First-principles data

K3Pd4Tl4 [I-43m] by r2SCAN meta-GGA -> V/N 27.1 Å^3/atom
tetragonal BiOF (001) on kesterite-type Cu₂ZnGeTe₄ (001) by r²SCAN+rVV10 with HSE06 band edges -> valence band lineup (BiOF measured from Cu₂ZnGeTe₄) -2.80 eV
BaVAsO6 [P312] by r2SCAN meta-GGA -> elastic shear modulus 43.8 GPa, E 116 GPa, Poisson ratio 0.33, density ρ 4.82 g/cc, bulk modulus B 104 GPa, universal elastic anisotropy index 2.0
Sc₅Mg₄Hf [P4/mmm] by r2SCAN meta-GGA -> DOS(EF) (with SOC) 0.83 per eV per atom, cohesive energy including spin-orbit coupling 3.31 eV/atom